Calculations on KHIF [Cm] with r²SCAN+rVV10 yield a ⟨V_Bader⟩(K) of 21.2 Å3, a ⟨V_Bader⟩(H) of 1.8 Å3, a ⟨V_Bader⟩(I) of 54.8 Å3 and a ⟨V_Bader⟩(F) of 17.4 Å3.
With r2SCAN, we obtain for KAu(SO4)2 [P-1] a ⟨V_Bader⟩(K) of 20.1 Å3, a ⟨V_Bader⟩(Au) of 18.9 Å3, a ⟨V_Bader⟩(S) of 3.7 Å3 and a ⟨V_Bader⟩(O) of 15.4 Å3.
Calculations on Ca2Pd2Sn [C2/c] with r2SCAN yield a ⟨V_Bader⟩(Ca) of 14.6 Å3, a ⟨V_Bader⟩(Pd) of 27.2 Å3 and a ⟨V_Bader⟩(Sn) of 30.6 Å3.
Calculations on BaCoO2 [P3_121] with r²SCAN+U yield a ⟨V_Bader⟩(Ba) of 24.7 Å3, a ⟨V_Bader⟩(Co) of 11.9 Å3 and a ⟨V_Bader⟩(O) of 15.4 Å3.
Calculations on La3ScGe2 [Immm] with r2SCAN yield a ⟨V_Bader⟩(La) of 27.2 Å3, a ⟨V_Bader⟩(Sc) of 17.1 Å3 and a ⟨V_Bader⟩(Ge) of 35.9 Å3.
Calculations on RbAuGeS3 [C2/m] with r²SCAN+rVV10 yield a ⟨V_Bader⟩(Rb) of 30.0 Å3, a ⟨V_Bader⟩(Au) of 30.5 Å3, a ⟨V_Bader⟩(Ge) of 12.6 Å3 and a ⟨V_Bader⟩(S) of 29.9 Å3.
Calculations on NiCoSe4 [P2/m] with r²SCAN+rVV10 yield a ⟨V_Bader⟩(Ni) of 10.5 Å3, a ⟨V_Bader⟩(Co) of 10.2 Å3 and a ⟨V_Bader⟩(Se) of 21.6 Å3.
With r2SCAN, we obtain for BaPb2AtF5 [P4/nmm] a ⟨V_Bader⟩(Ba) of 23.2 Å3, a ⟨V_Bader⟩(Pb) of 23.1 Å3, a ⟨V_Bader⟩(At) of 48.7 Å3 and a ⟨V_Bader⟩(F) of 13.9 Å3.
With r2SCAN, we obtain for Ti5Rh4Cu [P4/mmm] a ⟨V_Bader⟩(Ti) of 9.8 Å3, a ⟨V_Bader⟩(Rh) of 20.1 Å3 and a ⟨V_Bader⟩(Cu) of 17.1 Å3.
With r2SCAN, we obtain for Na3AlH6 [P2_1/c] a ⟨V_Bader⟩(Na) of 9.4 Å3, a ⟨V_Bader⟩(Al) of 4.6 Å3 and a ⟨V_Bader⟩(H) of 13.2 Å3.
Calculations on Y4GaGeN [Cmcm] with r2SCAN yield a ⟨V_Bader⟩(Y) of 16.9 Å3, a ⟨V_Bader⟩(Ga) of 39.6 Å3, a ⟨V_Bader⟩(Ge) of 39.6 Å3 and a ⟨V_Bader⟩(N) of 15.0 Å3.
With r2SCAN, we obtain for Y5Ru2Rh [I4/mcm] a ⟨V_Bader⟩(Y) of 18.2 Å3, a ⟨V_Bader⟩(Ru) of 29.5 Å3 and a ⟨V_Bader⟩(Rh) of 39.9 Å3.
With r2SCAN, we obtain for Sr3Bi2V3O14 [P-1] a ⟨V_Bader⟩(Sr) of 16.8 Å3, a ⟨V_Bader⟩(Bi) of 17.9 Å3, a ⟨V_Bader⟩(V) of 7.4 Å3 and a ⟨V_Bader⟩(O) of 15.2 Å3.
With r2SCAN, we obtain for Nb6PdAu [Cmmm] a ⟨V_Bader⟩(Nb) of 16.3 Å3, a ⟨V_Bader⟩(Pd) of 19.6 Å3 and a ⟨V_Bader⟩(Au) of 22.1 Å3.
With r2SCAN, we obtain for YbRhB4 [Pbam] a ⟨V_Bader⟩(Yb) of 12.6 Å3, a ⟨V_Bader⟩(Rh) of 13.9 Å3 and a ⟨V_Bader⟩(B) of 8.3 Å3.
With r2SCAN, we obtain for Li5ThO5 [C2/m] a ⟨V_Bader⟩(Li) of 3.5 Å3, a ⟨V_Bader⟩(Th) of 17.3 Å3 and a ⟨V_Bader⟩(O) of 19.4 Å3.
Calculations on ScZr2Ga2 [P4/mbm] with r2SCAN yield a ⟨V_Bader⟩(Sc) of 13.1 Å3, a ⟨V_Bader⟩(Zr) of 18.9 Å3 and a ⟨V_Bader⟩(Ga) of 24.6 Å3.
With r2SCAN, we obtain for Sc4Mg3Ag [P4/mmm] a ⟨V_Bader⟩(Sc) of 16.6 Å3, a ⟨V_Bader⟩(Mg) of 26.4 Å3 and a ⟨V_Bader⟩(Ag) of 33.3 Å3.
Calculations on Cr2IrC [R3m] with r2SCAN yield a ⟨V_Bader⟩(Cr) of 8.6 Å3, a ⟨V_Bader⟩(Ir) of 17.4 Å3 and a ⟨V_Bader⟩(C) of 8.9 Å3.
Calculations on MnRhSe4 [P2/m] with r²SCAN+rVV10 yield a ⟨V_Bader⟩(Mn) of 10.4 Å3, a ⟨V_Bader⟩(Rh) of 15.2 Å3 and a ⟨V_Bader⟩(Se) of 23.5 Å3.
Calculations on Pd2P [Pnma] with r2SCAN yield a ⟨V_Bader⟩(Pd) of 15.1 Å3 and a ⟨V_Bader⟩(P) of 13.6 Å3.
With r2SCAN, we obtain for RhPt2Cu5 [I4/mmm] a ⟨V_Bader⟩(Rh) of 14.7 Å3, a ⟨V_Bader⟩(Pt) of 17.4 Å3 and a ⟨V_Bader⟩(Cu) of 10.6 Å3.
Calculations on TbOsB4 [Pbam] with r2SCAN yield a ⟨V_Bader⟩(Tb) of 13.6 Å3, a ⟨V_Bader⟩(Os) of 15.2 Å3 and a ⟨V_Bader⟩(B) of 8.2 Å3.
Calculations on YSn5 [Pmmn] with r2SCAN yield a ⟨V_Bader⟩(Y) of 17.5 Å3 and a ⟨V_Bader⟩(Sn) of 28.1 Å3.
Calculations on Sc2IrZn [Fm-3m] with r2SCAN yield a ⟨V_Bader⟩(Sc) of 10.6 Å3, a ⟨V_Bader⟩(Ir) of 29.6 Å3 and a ⟨V_Bader⟩(Zn) of 18.6 Å3.
With r2SCAN, we obtain for LaMg3 [P6_3/mmc] a ⟨V_Bader⟩(La) of 31.4 Å3 and a ⟨V_Bader⟩(Mg) of 26.3 Å3.
Calculations on NaNbO2F2 [P2_1/c] with r2SCAN yield a ⟨V_Bader⟩(Na) of 8.5 Å3, a ⟨V_Bader⟩(Nb) of 9.0 Å3, a ⟨V_Bader⟩(O) of 15.3 Å3 and a ⟨V_Bader⟩(F) of 15.7 Å3.
Calculations on Au4GaSn2Sb [P2/m] with r2SCAN yield a ⟨V_Bader⟩(Au) of 24.7 Å3, a ⟨V_Bader⟩(Ga) of 15.2 Å3, a ⟨V_Bader⟩(Sn) of 20.4 Å3 and a ⟨V_Bader⟩(Sb) of 21.9 Å3.
With r2SCAN, we obtain for LaZn9In2 [R-3m] a ⟨V_Bader⟩(La) of 22.3 Å3, a ⟨V_Bader⟩(Zn) of 16.1 Å3 and a ⟨V_Bader⟩(In) of 22.6 Å3.
With r2SCAN, we obtain for ScPd2Ga [P63/mmc] a ⟨V_Bader⟩(Sc) of 11.1 Å3, a ⟨V_Bader⟩(Pd) of 20.7 Å3 and a ⟨V_Bader⟩(Ga) of 15.4 Å3.
Calculations on Co2Rh3Pt2 [Cmmm] with r2SCAN yield a ⟨V_Bader⟩(Co) of 10.0 Å3, a ⟨V_Bader⟩(Rh) of 14.3 Å3 and a ⟨V_Bader⟩(Pt) of 16.9 Å3.
Calculations on HfO2 [Pbcn] with r2SCAN yield a ⟨V_Bader⟩(Hf) of 10.0 Å3 and a ⟨V_Bader⟩(O) of 13.4 Å3.